Calculated properties

When tetragonal CsAuCl3 perovskite is calculated with r²SCAN+rVV10, the square root of the per-axis mean-square displacement (MSD) of Cs at 0 K is 0.054 Å, the square root of the per-axis mean-square displacement (MSD) of Au at 0 K is 0.038 Å and the square root of the per-axis mean-square displacement (MSD) of Cl at 0 K is 0.066 Å.
When Ba_i diffusion in tetragonal Ba4 O12 Ti1 Zr3 (I4mm) (ion charge: 2, path: the easiest that leads in all three directions) is calculated with r²SCAN on a learned potential's paths, the 3D migration barrier is 0.42 eV.
When monoclinic Al2 As4 Sr3 (C2/c) ((100) plane strained biaxially by -0.75%) is calculated with HSE06, the calculated Eg^dir is 1.782 eV.
We ran r²SCAN+rVV10 on I-42m Zr3GeO8(101) on Pnma Ca2SiO4(010) and found that its work of separation per unit area is 2.24 J/m2, its shortest distance across the interface is 2.02 Å and its potential step due to the interface dipole is 0.991 eV.
When La2HfO5 (Pnma) is calculated with r2SCAN, the lattice thermal conductivity along the a axis at 300 K from the Boltzmann transport equation with r2SCAN is 3.77 W/m-K, the lattice contribution to the thermal conductivity along b at 300 K (Boltzmann transport, r2SCAN meta-GGA) is 8.69 W/m-K, the lattice thermal conductivity along [001] at 300 K obtained by solving the BTE with r2SCAN force constants is 3.74 W/m-K, the phonon mean free path at 50% cumulative lattice thermal conductivity at 300 K (BTE, r2SCAN) is 56.0 nm, the directionally averaged lattice thermal conductivity κl at 300 K for a monoisotopic composition (Peierls–Boltzmann equation, r2SCAN) is 5.41 W/m-K and the Γ_4ph/Γ_total of heat-carrying phonons at 300 K (r2SCAN, BTE) is 4.3 %.
When PdRuO4 (Cmmm) is calculated with r2SCAN, the imaginary dielectric function ε2 (interband only) at 0.5 eV is 5.6, the imaginary dielectric function ε2 (interband only) at 0.75 eV is 7.6, the imaginary dielectric function ε2 (interband only) at 1 eV is 16, the imaginary dielectric function ε2 (interband only) at 1.25 eV is 12, the imaginary dielectric function ε2 (interband only) at 1.5 eV is 14 and the imaginary dielectric function ε2 (interband only) at 2 eV is 12.
When cubic Er1 Ho6 S8 (Fm-3m) is calculated with PBEsol, the incompressibility is 93 GPa.
We ran r2SCAN on triclinic Cu2 Na2 O11 Si4 (P-1) and found that its energy above the convex hull is 24 meV/atom, its cohesive energy of the solid is 5.54 eV per atom and its ρ_calc is 2.92 g/cm³.
We ran r2SCAN on tetragonal Al1 B2 Fe5 Sc2 (P4/mbm) and found that its unsigned quadrupole coupling constant (QCC) of Al is 3.34 MHz, its highest zero-field quadrupole resonance frequency of the Al nuclei is 1.00 MHz, its Vzz(B) is -0.45 ×10²¹ V/m², its η of the EFG at B is 0.59, its unsigned quadrupole coupling constant (QCC) of B is 0.442 MHz and its highest zero-field quadrupole resonance frequency of the B nuclei is 0.233 MHz.
We ran r2SCAN on tetragonal Co4 Ge6 In1 (I-42m) and found that its mean imaginary part of the interband dielectric function from 800 to 2500 nm is 22.
We ran r2SCAN on rhombohedral Mg2 S8 Sc3 Ti1 (R-3m) and found that its G is 28 GPa and its elastic modulus (E) is 76 GPa.
When tetragonal Au1 Ni2 Zn3 (P4/mmm) is calculated with r2SCAN, the wavelength of the reflectance dip is 470 nm and the dip reflectivity R_dip is 39 %.
We ran r2SCAN on orthorhombic Bi1 O5 Sr2 Zn1 (Cmc2_1) and found that its Bi 6s orbital occupancy per atom is 1.5, its barycentre of the filled part of the Bi 6s band referenced to the Fermi energy is -9.53 eV, its Bi 6p orbital occupancy per atom is 1.3, its barycentre of the filled part of the Bi 6p band referenced to the Fermi energy is -4.99 eV, its Zn 3d orbital occupancy per atom is 9.9 and its barycentre of the filled part of the Zn 3d band referenced to the Fermi energy is -5.74 eV.
We ran HSE06 on Ce replacing Si in amorphous Hf16.67Si16.67O66.67 (average over sites) (remark: this method missed its lab check; a learned potential made the glass; only 3 of 6 sites gave a value) and found that its vertical defect level above Ev, charge state +1 to 0 is 2.70 eV and its Ec − E_vert(+1→0) is 3.19 eV.
We ran a fit to the RPA's screening (on r²SCAN's bands) on orthorhombic Ge1 Mg1 O3 (C222_1) and found that its screening wave vector is 1.33 Å⁻¹.
When CdHfN2 (I-42d) is calculated with r2SCAN, the atomic volume is 16 Å³/atom.
When monoclinic B1 H4 Na1 O4 (P2_1/c) is calculated with r²SCAN + spin-orbit coupling, the valence-band spin splitting is 0.00 meV, the spin-splitting coefficient αVB is 0.00 eV Å, the spin-splitting energy ΔE (CB) is 0.00 meV and the SOC-induced spin-splitting parameter α (conduction band) is 0.00 eV Å.
We ran PBEsol on monoclinic Nb1 Ta4 W1 (C2/m) ((010) plane strained biaxially by -0.8%) and found that its lowest optical-branch frequency at the BZ center (negative for an imaginary mode) is 111.0 cm^-1.
When antisite Se on the Si sublattice in hexagonal Ag1 La3 Se7 Si1 (P6_3) (under the most favorable growth conditions for the defect) is calculated with r²SCAN with HSE06 band edges, the formation energy ΔEf with the Fermi level at the center of the bandgap is 1.58 eV.
We ran r2SCAN on rhombohedral Ba2 O8 Pt3 (R-3m) and found that its G is 32.9 GPa, its elastic modulus (E) is 90.3 GPa, its ν is 0.37, its ρ_calc is 8.10 g/cm³, its bulk modulus B is 115 GPa and its universal elastic anisotropy (AU) is 1.3.
We ran r2SCAN on hexagonal Hf1 Ti3 (P6_3/mmc) and found that its total magnetic moment per atom is 0.0 μB per atom.
We ran r²SCAN+rVV10 on C4H3BF2LiNO4 (Pnma) and found that its valence-band separation Ev1 − Ev2 is 0.00 eV.
We ran MACE-MPA-0 (machine-learned potential) on tetragonal Ca4 Cu1 O5 (I4/m) and found that its atomic volume is 13 Å³/atom.
We ran r²SCAN shifted to the HSE06 gap on tetragonal F6 Hg1 Na1 Rb2 (I4/m) and found that its zero-frequency electronic refractive index is 1.73, its high-frequency dielectric constant is 2.98, its index of refraction at 589 nm is 1.41, its zero-frequency electronic birefringence Δn(0) is 0.079, its 589 nm birefringence is 0.319 and its direct absorption edge (α = 1 μm⁻¹) is 1.49 eV.
When C14H12BrClN2O4 (P21) is calculated with r²SCAN+rVV10, the unsigned quadrupole coupling constant (QCC) of Cl is 72.3 MHz and the highest zero-field quadrupole resonance frequency of the Cl nuclei is 36.2 MHz.
When PdPtB (Pmn21) is calculated with r2SCAN, the mean imaginary part of the interband dielectric function from 800 to 2500 nm is 12.
We ran r2SCAN on monoclinic Ce6 Os2 Pb1 (C2/m) and found that its Ce 5d orbital occupancy per atom is 2.4, its barycentre of the filled part of the Ce 5d band referenced to the Fermi energy is -1.91 eV, its Ce 4f orbital occupancy per atom is 1.1, its barycentre of the filled part of the Ce 4f band referenced to the Fermi energy is -0.62 eV, its Os 5d orbital occupancy per atom is 6.8 and its barycentre of the filled part of the Os 5d band referenced to the Fermi energy is -2.43 eV.
When crystalline V3ZrN4 on amorphous Al2O3 with 2 O/nm² between them is calculated with r2SCAN (remark: a learned potential made the glass), the work function of the metal surface exposed by separating the interface is 4.471 eV and the work of separation with slabs frozen at the interface geometry is 2.655 J/m2.
When the trirutile ZnSb2O6(100)/β-TeO3(10-11) interface is calculated with r²SCAN+rVV10 with HSE06 band edges, the VBM of ZnSb2O6 relative to TeO3 is -0.00196 eV and the CBM of ZnSb2O6 relative to TeO3 is -0.336 eV.
We ran r²SCAN+D3(BJ) on orthorhombic Ag1 C4 N3 (Ima2) (under 6 GPa) and found that its atomic volume is 12 Å³/atom.
When electrons in Hg2Ge2AsP3 (C2) is calculated with HSE06 + spin-orbit coupling, the S at carrier concentration 1e+18 cm⁻³ and T = 900 K is -238 μV K⁻¹ and the S at carrier concentration 1e+19 cm⁻³ and T = 900 K is -116 μV K⁻¹.
When tetragonal Cu1 Mg1 Pt2 Ti2 Zn2 (P-4m2) is calculated with r2SCAN, the reflectance (λ = 450 nm) is 46 %, the reflectance (λ = 550 nm) is 57 %, the reflectance (λ = 633 nm) is 59 % and the reflectance (λ = 650 nm) is 59 %.